Simulation summary

Calculations on CuGa<sub>2</sub>Cl<sub>8</sub> in P2<sub>1</sub>/c with r²SCAN+U+rVV10 yield a net magnetization of 0.042 T.
With r²SCAN+SOC, we obtain for cubic perovskite SrGeO<sub>3</sub> (remark: The undoped crystal's own electrons and holes change the coefficient by 10 μV/K or more up to 10¹⁹ per cm³ at 900 K, and the second set's often at heavier doping and lower temperature too. Those values hang on the gap, and on giving electrons and holes the same relaxation time. r2SCAN usually makes a gap too narrow. HSE06 gives these bands a gap of 2.01 eV) an undoped thermopower S at 600 K with relaxation time inversely proportional to the DOS of -742 μV K⁻¹ and an undoped thermopower S at 900 K with relaxation time inversely proportional to the DOS of -477 μV K⁻¹.
Calculations on CaZnSi in P4/nmm with PET-OMAD-S (machine-learned potential) yield a formation energy from the elements of -0.4 eV per atom.
With r²SCAN, we obtain for La4Sn5Si2 in P2/m a reflectance at 450 nm of 52 %, a reflectance at 550 nm of 52 %, a reflectance at 633 nm of 54 % and a reflectance at 650 nm of 55 %.
Calculations on CB electrons in beta-CuI in P6<sub>3</sub>mc with HSE06+SOC yield a S at carrier concentration 1e+18 cm⁻³ and T = 900 K of -430 μV K⁻¹, a S at carrier concentration 1e+19 cm⁻³ and T = 900 K of -238 μV K⁻¹ and a S at carrier concentration 1e+20 cm⁻³ and T = 900 K of -88 μV K⁻¹.
Calculations on interstitial Te in ScSb3Te6 in R-3m (in the growth that favours it most) with r²SCAN+rVV10 with HSE06 band edges yield an energy of formation for net charge +3 with the electron chemical potential at the VBM of 1.52 eV, an energy of formation for net charge +2 with the electron chemical potential at the VBM of 1.40 eV, an energy of formation for net charge +1 with the electron chemical potential at the VBM of 1.72 eV, an energy of formation for net charge 0 with the electron chemical potential at the VBM of 1.81 eV and an energy of formation for net charge -2 with the electron chemical potential at the VBM of 4.08 eV.
Calculations on (H<sub>3</sub>O)NO<sub>3</sub> in Pna2<sub>1</sub> with r²SCAN+rVV10 yield a calculated band gap E<sub>g</sub> of 4.4 eV.
With r²SCAN+rVV10, we obtain for Ag<sub>2</sub>HgSnSe<sub>2</sub>S<sub>2</sub> in C2 (remark: without LO-TO splitting) a maximum zone-center phonon frequency (no LO-TO splitting) of 334 cm^-1.
With r²SCAN+rVV10, we obtain for BaCuSbSe<sub>3</sub> in P2<sub>1</sub>/m a B<sub>0</sub> of 46 GPa.
With HSE, we obtain for TlAgSnFCl<sub>5</sub> in Imm2 (remark: doubtful: it includes the strain energy of another functional's geometry) a ΔH<sub>mix</sub> relative to Tl<sub>2</sub>SnFCl<sub>5</sub> (I4mm) and Ag<sub>2</sub>SnFCl<sub>5</sub> (I4mm) of 5.199 meV per atom.
Calculations on Ti5Ta5Mo2 in C2/m with r²SCAN yield an elastic tensor component C<sub>46</sub> of 3.9 GPa.
Calculations on NiRh2Ir in P4mm with r²SCAN yield a volume per atom of 13 A^3/atom.